Simulation summary

At the MACE-MPA-0 (machine-learned potential) level, Sc2GaAl3N6 (Cm) shows a unit cell volume (Z = 2) of 235.4 Å³.

At the r2SCAN meta-GGA level, hexagonal LaRu3Si2 (P6/mmm, #191) shows a unit cell volume of 100.0 Å³ and a number of formula units Z of 1.

According to r2SCAN meta-GGA, orthorhombic CoPd2Al2 (Cmmm, #65) has a unit cell volume (10 atoms) of 135.8 Å³ and a volume per atom of 13.58 Å³.

At the DFT-LDA level, LaScGeO5 (C2/c) shows a unit cell volume of 412.9 Å³ and a number of atoms in the cell of 32.

At the DFT-LDA level, orthorhombic MgZr3Ir2NiAl2 (Amm2, #38) shows a unit cell volume of 297.4 Å³, a number of atoms in the cell of 18 and a volume per atom of 16.52 Å³.

At the r2SCAN+rVV10 level, rhombohedral C60 polymer (C) (R-3m) shows a unit cell volume (hexagonal axes) of 1777 Å³ and a number of atoms in the cell of 180.

According to r2SCAN+SOC, Sc3IrGa2AlGe2 (Amm2) has a unit cell volume (18 atoms) of 312.3 Å³.

According to r2SCAN meta-GGA, LaZn10Al2 (Fmmm) has a unit cell volume (52 atoms) of 836.7 Å³.

According to DFT (PBEsol), monoclinic InAlS2 (C2/c, #15) has a unit cell volume of 372.9 Å³ and a number of formula units Z of 4.

According to r2SCAN meta-GGA, full-Heusler ScPt2Sn has a unit cell volume of 283.5 Å³ and a number of formula units Z of 4.

According to HSE06 hybrid DFT, triclinic Rb3LuBrCl5 (P1, #1) has a unit cell volume of 363.2 Å³, a number of formula units Z of 1 and a volume per atom of 36.32 Å³.

According to r2SCAN meta-GGA, triclinic V5C2 (P-1, #2) has a unit cell volume of 157.8 Å³ and a number of atoms in the cell of 14.

At the HSE06 hybrid DFT level, monoclinic FeIrZn4 (C2/m, #12) shows a unit cell volume of 165.9 Å³ and a number of atoms in the cell of 12.

At the HSE06 hybrid DFT level, tetragonal Au5Pt (P4/mmm, #123) shows a unit cell volume of 102.6 Å³ and a number of formula units Z of 1.

According to DFT (PBE), rhombohedral GeSnC2 (R3m, #160) has a unit cell volume (hexagonal axes) of 177.8 Å³, a number of formula units Z of 3 and a volume per atom of 14.82 Å³.

According to rev-vdW-DF2, Ge2BiTaO6 (P1) (remark: doubtful: the cells may differ in a second way, such as a distortion that only some of them made, so their differences needn't come from the stated change) has a unit cell volume (10 atoms) of 166.6 Å³.

According to PET-MAD-S 1.6 (machine-learned potential), Zn2SiO4-V (Imma) has a unit cell volume (56 atoms) of 552.6 Å³.

According to rVV10, triclinic HfZrVTe4Se2 (P1, #1) has a unit cell volume (Z = 1) of 252.9 Å³.

At the r2SCAN meta-GGA level, Ba2ThO4 (Pbam) shows a unit cell volume (Z = 2) of 270.3 Å³.

According to DFT (PBEsol), tetragonal La3CoBi (I4/mcm, #140) has a unit cell volume of 577.0 Å³, a number of formula units Z of 4 and a volume per atom of 28.85 Å³.

According to r2SCAN+rVV10, monoclinic Zr3CoBi (P2_1/m, #11) has a unit cell volume of 209.9 Å³, a number of atoms in the cell of 10 and a volume per atom of 20.99 Å³.

According to r2SCAN+rVV10, monoclinic K2NaIn3I6 (C2/m, #12) has a unit cell volume (Z = 2) of 973.4 Å³.

At the PET-OMAD-S (machine-learned potential) level, trigonal Al2NP (P3m1, #156) shows a unit cell volume (4 atoms) of 59.90 Å³.

At the DFT (PBEsol) level, MnS (R-3m) shows a unit cell volume (hexagonal axes, Z = 3) of 95.65 Å³.

According to rev-vdW-DF2, trigonal ZrW2O8 (P-3m1, #164) has a unit cell volume of 181.9 Å³ and a number of atoms in the cell of 11.

According to DFT (PBE), monoclinic LiAlAs2O7 (C2, #5) has a unit cell volume (22 atoms) of 247.8 Å³.

According to r2SCAN meta-GGA, tetragonal TiNbN2 (I4_1/amd, #141) has a unit cell volume of 162.2 Å³ and a number of formula units Z of 4.

According to DFT (PBEsol), orthorhombic NbWSi4 (Amm2, #38) has a unit cell volume (Z = 2) of 169.3 Å³.

At the MACE-MPA-0 (machine-learned potential) level, SrSnO2 (R3m) shows a unit cell volume (hexagonal axes) of 230.1 Å³, a number of atoms in the cell of 12 and a volume per atom of 19.17 Å³.

According to DFT (PBEsol), SnGe3O8 (R-3) has a unit cell volume (hexagonal axes) of 335.3 Å³, a number of atoms in the cell of 36 and a volume per atom of 9.315 Å³.

At the r2SCAN meta-GGA level, cubic BaCl2 (Fm-3m, #225) shows a unit cell volume (Z = 4) of 394.4 Å³.

At the r2SCAN+rVV10 level, kalicinite (KHCO3) shows a unit cell volume (Z = 4) of 291.4 Å³ and a volume per atom of 12.14 Å³.